Simulation summary

Q: What does r2SCAN+rVV10 give for melt-quenched amorphous Ti-Pb-Nb-O (cation ratio Ti:Pb:Nb = 71:20:9) (remark: a learned potential made the glass; this method failed its lab check; its conductivities tend to be low)?
A: The κ_AF(300 K) is 0.896 W m⁻¹ K⁻¹ and the thermal diffusivity a (T = 300 K) is 0.368 mm²/s.

Q: What does r2SCAN+rVV10 give for amorphous Si61Bi39 oxide (remark: a learned potential made the glass; this method failed its lab check; its conductivities tend to be low)?
A: The κ_AF(300 K) is 0.478 W m⁻¹ K⁻¹ and the thermal diffusivity a (T = 300 K) is 0.258 mm²/s.

Q: What does r2SCAN+rVV10 give for amorphous Ge40Se60 (remark: a learned potential made the glass; this method failed its lab check; its conductivities tend to be low)?
A: The κ_AF(300 K) is 0.178 W m⁻¹ K⁻¹ and the thermal diffusivity a (T = 300 K) is 0.129 mm²/s.

Task: estimate the r2SCAN+rVV10 result for amorphous Si95H5 at 2.243 g/cm³ (remark: a learned potential made the glass; this method failed its lab check; its conductivities tend to be low).
Answer: κ_AF(300 K) 0.747 W m⁻¹ K⁻¹ and thermal diffusivity a (T = 300 K) 0.450 mm²/s